crystal, space group, method, drop in electron drift velocity from its peak to its value at twice the peak field [%], maximum electron drift velocity [10⁷ cm/s], mean electron velocity over the first 50 nm of travel (E = 100 kV/cm) [10⁷ cm/s], electron drift velocity vd at E = 100 kV/cm [10⁷ cm/s]
chalcopyrite cadmium germanium diphosphide, No. 122, ensemble Monte Carlo (on r2SCAN's valleys corrected by HSE06), 32, 1.66, 2.09, 0.59